Simulation summary

- Ta2B [I4/mcm]: DFT (r2SCAN) calculated energy gap 0.00 eV [lab value: band gap 0 eV (C16 (Al2Cu type), a metal, no gap)]
- Li4CoN2 [Immm, #71]: hybrid DFT (HSE06) formation energy -0.41 eV/atom
- ScIr4Ge2 [P42/mnm, #136]: DFT (r2SCAN) first-neighbor distance r(Ir–Ge) 2.44 Å, first-neighbor distance r(Sc–Ge) 2.90 Å
- Ca2Mg3Zn4 [C2/m, #12]: DFT (r2SCAN) reflectivity at 450 nm 68 %, reflectivity at 550 nm 75 %, reflectivity at 633 nm 78 %, reflectivity at 650 nm 78 %